First-principles data

Task: estimate the r²SCAN result for LaZn11Ga [C2/m, monoclinic].
Answer: product of resistivity and electron mean free path along the least favourable axis 18.5 ×10⁻¹⁶ Ω m²

Task: estimate the r2SCAN+rVV10 result for RbPaI2Br8 [P-1, triclinic].
Answer: occupied I 5p band center relative to the valence band maximum -1.40 eV, n(Br 4p) per atom summed over filled states 5.2 and occupied Br 4p band center relative to the valence band maximum -1.96 eV

Task: estimate the r²SCAN result for MgTiGa2 [P4/mmm, tetragonal].
Answer: volume 16 A^3/atom

Task: estimate the r²SCAN result for Hf3NiGa2Al3 [P-62m].
Answer: electric field gradient (EFG) Vzz at hafnium nuclei -5.25 ×10²¹ V/m², electric field gradient asymmetry η at the hafnium nucleus 0.22, Hf quadrupolar coupling magnitude 428 MHz, highest zero-field quadrupole resonance frequency of the Hf nuclei 91.2 MHz, electric field gradient (EFG) Vzz at nickel nuclei -1.87 ×10²¹ V/m² and electric field gradient asymmetry η at the nickel nucleus 0.00

Q: What does HSE06 give for RbTl2VBr6 [R-3, rhombohedral]?
A: The computed electronic band gap is 2.5 eV.

Task: estimate the r2SCAN+rVV10 result for YAu4P2F [C2/m, monoclinic].
Answer: magnetic moment 0.0 Bohr magnetons per atom

Q: What does r²SCAN give for BaPd(PO4)2 [C2/m, monoclinic]?
A: The mean on-site force constant Φii of Ba is 81 N/m, the mean on-site force constant Φii of Pd is 625 N/m, the mean on-site force constant Φii of P is 929 N/m and the mean on-site force constant Φii of O is 338 N/m.

Q: What does r²SCAN give for Ni2Rh3Pt4 [C2/m]?
A: The computed Eg^SOC is 0.00 eV.

Task: estimate the r2SCAN+rVV10 with HSE06 band edges result for Re on W's site in WMoTe2Se2 [P-6m2] (in the growth that favours it most).
Answer: formation energy at the VBM for charge state +1 0.74 eV, formation energy at the VBM for charge state 0 1.42 eV and formation energy at the VBM for charge state -1 2.80 eV

Q: What does r²SCAN give for LiFeIr3Al [P3m1, trigonal]?
A: The density ρ is 14.27 g/cc, the E_hull (compound itself excluded from the hull) is 35 meV per atom, the cohesive energy is 5.70 eV/atom and the D(EF) is 0.31 per eV per atom.

Q: What does MVS give for a film with its surfaces parallel to the (001) planes of CoCr2Te4 (about 12 Å thick (on the ordered crystal's own axes))?
A: The workfunction is 4.9 eV.

Q: What does r²SCAN give for the (001) surface of BaPt2Sn2 [P21/m] (ending in half a plane of Ba over Sn)?
A: The workfunction is 1.9 eV.

Q: What does r2SCAN+rVV10 give for P-4m2 Si3Ge(110) [diamond structure (100)] with a R-3m SmSI(0001) overlayer?
A: The W_sep is 0.19 J/m^2, the minimum distance across the interface d_min is 3.21 angstrom and the interface dipole is -0.54 eV.

Task: estimate the r²SCAN result for Zn2PN3 [Cmc21].
Answer: E_hull 0.0 meV per atom, cohesive energy 4.00 eV/atom and density ρ 5.40 g/cc

Task: estimate the r2SCAN shifted to the HSE06 gap result for CdSbS2Br [C2/m].
Answer: computed absorption onset energy minus bandgap 0.41 eV, photon energy at which the direct absorption coefficient reaches 10 μm⁻¹ 3.05 eV, 589 nm absorption coefficient due to k-conserving transitions 0.00 per μm and limiting efficiency of a 0.5-micrometre-thick solar cell based on the direct absorption spectrum 9.4 %

Task: estimate the r²SCAN result for AgZnGa2 [C2/c, monoclinic].
Answer: Ag 4d PDOS at EF (states/eV/Ag atom) 0.056, Zn 3d PDOS at EF (states/eV/Zn atom) 0.009, Ga 4s PDOS at EF (states/eV/Ga atom) 0.080 and Ga 4p PDOS at EF (states/eV/Ga atom) 0.30

Q: What does MS-PBEl give for C5FeS5 [C2/c] (remark: doubtful: it includes the strain energy of another functional's geometry)?
A: The ΔEf is 0.7 eV/atom.

In the lab, BiNi2BP2O10 (phase not stated) shows a density of 5.37 g/cm³ (single crystal, calculated from X-ray cell).
Q: What does r2SCAN+U give for BiNi2BP2O10 [P21/m, monoclinic]?
A: The E_hull is 0.0 meV per atom, the density ρ is 5.39 g/cc and the formation energy per atom including spin-orbit coupling is -2.103 eV/atom.

Q: What does r2SCAN+rVV10 give for amorphous In20.3Sn12Ga5.3O62.4 (remark: a learned potential made the glass)?
A: The cv (harmonic, 100 K) is 0.164 kJ/(kg K), the cv (harmonic, 150 K) is 0.241 kJ/(kg K), the cv (harmonic, 200 K) is 0.300 kJ/(kg K), the cv (harmonic, 250 K) is 0.344 kJ/(kg K), the cv (harmonic, 300 K) is 0.376 kJ/(kg K) and the cv (harmonic, 400 K) is 0.416 kJ/(kg K).

Task: estimate the r2SCAN+rVV10 with HSE06 band edges result for R-3m TlSbTe2(0001) grown on I41/a CaZnF4(112).
Answer: VBO (film relative to the substrate) 5.79 eV and CBO (film relative to the substrate) -1.92 eV

Q: What does r²SCAN give for the interface between amorphous Hf0.7Ga0.3O1.85 and GaN (remark: a learned potential made the glass)?
A: The insulator density is 7.637 g/cc and the insulator ε∞ is 3.803.

Task: estimate the r2SCAN+rVV10 result for P63mc MgTe(11-20) with a Pm-3m K3AuO(110) overlayer.
Answer: W_sep 0.489 J/m^2, minimum distance across the interface d_min 1.85 angstrom and interface dipole -2.09 eV

Task: estimate the r2SCAN+rVV10 result for hexagonal BN (+1.2% uniaxial strain along [1-100]).
Answer: mean transverse strain ε_trans -0.145 %

Q: What does r2SCAN+rVV10 give for Rb2Se3 [Cmc21]?
A: The CBM effective mass is 0.50 m0.